DFT-r2SCAN run on Y4CuAg2Al in R-3m finished: formation energy relative to the convex hull = 26 meV per atom, E_coh per atom = 4.03 eV/atom, DOS at the Fermi level = 0.68 per eV per atom, band value of the electronic specific heat coefficient = 12.88 mJ/(mol K²), ρ_calc = 5.94 g cm⁻³
DFT-r2SCAN run on ZnScAlO4 in Imma finished: C_V,m at 50 K = 10.5 J/(mol K), C_V,m at 100 K = 39.2 J/(mol K), C_V,m at 200 K = 94.5 J/(mol K), C_V,m at 298 K = 127.4 J/(mol K), C_V,m at 600 K = 160.3 J/(mol K), C_V,m at 1000 K = 169.4 J/(mol K)
PBEsol+DMFT run on Au5Co in Cmmm, in the Ir5Co lattice finished: Sommerfeld coefficient = 27.738 mJ/(mol K²)
DFT-r2SCAN run on Mg6PtGa in I4/mmm finished: formation energy relative to the convex hull = 99 meV per atom, E_coh per atom = 2.62 eV/atom, DOS at the Fermi level = 0.30 per eV per atom, band value of the electronic specific heat coefficient = 5.60 mJ/(mol K²), ρ_calc = 4.42 g cm⁻³, DFT+SOC formation energy = -0.262 eV/atom
DFT-PBEsol run on inverse perovskite Ba3PbO in Pm-3m finished: softest optical mode frequency at q = 0 (negative if unstable) = 40.76 1/cm, directionally averaged linear coefficient of thermal expansion (CTE) at 300 K = 15.76 ppm/K, Gruneisen gamma at 300 K = 1.499, heat capacity at 300 K under constant pressure = 123.85 J/(mol K), absolute entropy at 298.15 K = 246.35 J/(mol K)
DFT-r2SCAN run on Ni6Sn2B in Fm-3m finished: formation energy relative to the convex hull = 50 meV per atom, E_coh per atom = 4.70 eV/atom, DOS at the Fermi level = 0.60 per eV per atom, band value of the electronic specific heat coefficient = 12.78 mJ/(mol K²), ρ_calc = 9.27 g cm⁻³, DFT+SOC formation energy = -0.188 eV/atom
DFT-r2SCAN run on CaZrN2 in R-3m finished: phonon entropy at 50 K = 2.4 J/(mol K), phonon entropy at 100 K = 14.4 J/(mol K), phonon entropy at 200 K = 46.0 J/(mol K), phonon entropy at 298 K = 74.4 J/(mol K), phonon entropy at 600 K = 136.0 J/(mol K), phonon entropy at 1000 K = 184.8 J/(mol K)
r²SCAN+rVV10 run on a-Ge–Sb–Te–Se (31 at.% Ge, 23 at.% Sb, 21 at.% Te and 25 at.% Se) (remark: a learned potential made the glass) finished: vibrational entropy at 300 K = 5.32 k_B per atom, zero-point energy = 22.4 meV per atom
PBEsol+DMFT run on Hf2ZrVN4 in Pmm2 finished: Sommerfeld coefficient = 13.896 mJ/(mol K²)
r²SCAN+rVV10 run on NbTe3 in Cmcm finished: formation energy relative to the convex hull = 65 meV per atom, E_coh per atom = 3.95 eV/atom, DOS at the Fermi level = 0.35 per eV per atom, band value of the electronic specific heat coefficient = 3.32 mJ/(mol K²), ρ_calc = 7.14 g cm⁻³, DFT+SOC formation energy = -0.376 eV/atom
PBEsol+DMFT run on Ta5Fe in P4/mmm, (101) surface, 9.1 Å film finished: Sommerfeld coefficient = 17.448 mJ/(mol K²)
DFT-r2SCAN run on Y7Ni2Se2 in Imm2 finished: formation energy relative to the convex hull = 29 meV per atom, E_coh per atom = 4.80 eV/atom, DOS at the Fermi level = 0.65 per eV per atom, band value of the electronic specific heat coefficient = 16.9 mJ/(mol K²), ρ_calc = 5.48 g cm⁻³